DFT results

crystal, space group, method, result
BiInMg2, P4/mmm, SevenNet-0 (machine-learned potential), volume of the unit cell (4 atoms) 102.4 Å³; volume per atom 25.59 Å³
Ho4Ni2InGe4, C2/m, GGA-PBE, cell volume 435.8 Å³; number of formula units Z 2
NiUSb2, P4/nmm, r2SCAN meta-GGA, cell volume 178.8 Å³; number of formula units Z 2; volume per atom 22.35 Å³
CdLi2GeS4, I-4, r2SCAN meta-GGA, conventional cell volume 343.8 Å³; number of formula units Z 2